Compound & Case & Theory & Deformation potential constant E$_1$ for electrons [eV] \\
\hline
Th3P4-type Th$_3$Sb$_4$ & temperature: 600, bands: hse06, carriers: electrons, doping: 19 & strained cells' levels (r2SCAN, without spin-orbit coupling) & 3.1 \\